{"compound": "GaFe2CrN", "space_group": "C2/m", "method": "r2SCAN", "worst-axis ρ0λ [×10⁻¹⁶ Ω m²]": 26.9}
{"compound": "Sc4SeS3", "space_group": "Cmmm", "method": "r2SCAN", "worst-axis ρ0λ [×10⁻¹⁶ Ω m²]": 22.4}